DFT results

Q: What does mTASK give for PtGe2O4 (space group P21/c, No. 14)?
A: The optical transition energy (median) is 7.181 eV.

Task: estimate the DFT (r2SCAN) result for Mg14ZrGa (space group Amm2, No. 38).
Answer: mean Bader atomic volume of magnesium 16.9 Å3, mean Bader atomic volume of zirconium 63.5 Å3 and mean Bader atomic volume of gallium 40.3 Å3

Q: What does DFT (r2SCAN) give for MgAu5 (space group C2/m, No. 12)?
A: The stiffness coefficient c46 is -3.2 GPa.

Q: What does r2SCAN with HSE06 band edges give for a beryllium vacancy defect in CdBe2Se3 (space group Fdd2, No. 43) (Wyckoff 8a (0, 0, 0.5), at the chemical potential limit that most favors the defect) (remark: further charges may be stable)?
A: The charge-state -1 formation energy (E_F at the VB maximum) is 2.16 eV and the charge-state -2 formation energy (E_F at the VB maximum) is 3.31 eV.

Q: What does DFT (r2SCAN) give for nitrogen on the oxygen site complexed with gallium on the zinc site in IGZO (InGaZnO4) (space group P2/m, No. 10) (ordered alloy) (remark: Ga_Zn–N_O(+4) may not be converged)?
A: The metastable (4+/3+) defect level above the top of the valence band is -0.11 eV.

Task: estimate the r2SCAN+rVV10 result for amorphous Al57Ca43 oxide (remark: a learned potential made the glass).
Answer: 300 K min. thermal conductivity (Cahill-Pohl) 1.1 W m-1 K-1, κ_min (Cahill-Pohl, high-T limit) 1.4 W m-1 K-1, longitudinal wave velocity 6.64 km s⁻¹ and transverse sound velocity 3.55 km s⁻¹

Q: What does r2SCAN+U give for gillespite II (BaFeSi4O10)?
A: The Curie transition temperature is 0.57 K, the T_ord (mean field) is 1.0 K, the Curie–Weiss temperature is 1.0 K, the spin wave (SW) bandwidth W_SW is 0.31 meV, the spin-wave stiffness constant D is 0.45 meV Å² and the exchange constant A is 0.00 pJ/m.

Q: What does r2SCAN+rVV10 give for NaTl2PaBr8 (space group P2/m, No. 10)?
A: The hull distance is 67 meV per atom, the E_coh is 3.39 eV atom⁻¹, the mass per unit volume is 4.89 g/cc and the ΔE_f with SOC is -1.328 eV atom⁻¹.

Task: estimate the hybrid DFT (HSE06) result for Na2Y2NpSe6 (space group C2/m).
Answer: computed minimum direct band gap 2.51 eV

Q: What does SevenNet-l3i5+D3(BJ) (machine-learned potential) give for a neutral sulfur vacancy defect in Ga4Se3S (space group Pmn21, No. 31) (supercell size: 32 atoms, reference: pure elements)?
A: The ΔE_f is 2.7 eV.

Q: What does r2SCAN+U shifted to the HSE06 gap give for MgCoP2O7 (space group P-1)?
A: The refractive index (589 nm, 35° from c) is 1.65, the refractive index at 589 nm for light polarized at 54° to a is 1.68 and the real part of the refractive index at 589 nm with the electric field 31° off the b axis is 1.69.

Q: What does r2SCAN+rVV10 give for ZrO2(101) [P42/nmc]/Mg3Nb6O11(10-10) [P-3m1]?
A: The interface separation energy is 2.30 J m-2, the shortest distance across the interface is 1.97 Å and the potential step due to the interface dipole is 0.0883 eV.

Task: estimate the DFT (r2SCAN) result for ZnSnTeO6 (space group P321, No. 150).
Answer: bulk modulus 160 GPa

Task: estimate the r2SCAN+rVV10 result for Cu2InAlTe2Se2 (space group C2, No. 5).
Answer: atomic volume 26 Å³ per atom

Task: estimate the r2SCAN+rVV10 result for Ba6As3O (space group Cmc21, No. 36) (at T = 300 K) (remark: metallic, and in good metals electrons carry most of the heat; the lattice part leaves out scattering by electrons, so may be too high).
Answer: lattice thermal conductivity along the a axis within a single 100 nm grain 0.63 W m-1 K-1, lattice thermal conductivity along the b axis within a single 100 nm grain 0.58 W m-1 K-1 and lattice contribution to the thermal conductivity along c within one grain of size 100 nm 0.80 W m-1 K-1

Q: What does DFT (r2SCAN) give for Ba3Sr4Sn4 (space group Immm)?
A: The energy separation between the two highest valence bands is 0.13 eV.